Simulation summary

At the r²SCAN level, sodium potassium fluorosilicate (Pnma) shows a cell volume (Z = 4) of 484.2 Å³ and a volume per atom of 13.45 Å³. According to GGA-PBEsol, Al3Ga2P2As3 (Imm2) has a cell volume of 436.0 Å³ and a number of formula units Z of 2. According to GGA-PBE, PbTiSrBaO6 (Pmm2) has a cell volume (Z = 1) of 146.9 Å³ and a volume per atom of 14.69 Å³. At the MACE-MPA-0 (machine-learned potential) level, Co3Cr (P63/mmc) shows a cell volume of 85.63 Å³ and a number of formula units Z of 2.